DFT results

According to r²SCAN, chalcopyrite CdSiAs$_2$ has an α$_a$ (300 K) of 8.4 ppm/°C, a coefficient of linear thermal expansion (CLTE) parallel to b at room temperature of 8.4 ppm/°C and a lattice thermal expansion coefficient (1/c)(dc/dT) at room temperature of 0.7 ppm/°C.
According to r²SCAN, tetragonal Ta in P$\bar{4}$2$_1$m has an α$_a$ (300 K) of 3.9 ppm/°C, a coefficient of linear thermal expansion (CLTE) parallel to b at room temperature of 3.9 ppm/°C and a lattice thermal expansion coefficient (1/c)(dc/dT) at room temperature of 8.2 ppm/°C. Experimentally, Ta (β, P-421m) has a linear thermal expansion coefficient of 6 10⁻⁶/K (film).
At the r²SCAN level, monoclinic GaAl$_3$N$_4$ in Cm shows an α$_a$ (300 K) of 3.3 ppm/°C, a coefficient of linear thermal expansion (CLTE) parallel to b at room temperature of 3.3 ppm/°C and a lattice thermal expansion coefficient (1/c)(dc/dT) at room temperature of 3.4 ppm/°C.
According to r²SCAN+U, BaV4O9 in P2/c has an α$_a$ (300 K) of 21.0 ppm/°C, a coefficient of linear thermal expansion (CLTE) parallel to b at room temperature of 7.8 ppm/°C and a lattice thermal expansion coefficient (1/c)(dc/dT) at room temperature of 5.8 ppm/°C.
At the r²SCAN level, hexagonal BaPd$_5$ in P6/mmm shows an α$_a$ (300 K) of 13.0 ppm/°C, a coefficient of linear thermal expansion (CLTE) parallel to b at room temperature of 13.0 ppm/°C and a lattice thermal expansion coefficient (1/c)(dc/dT) at room temperature of 11.8 ppm/°C.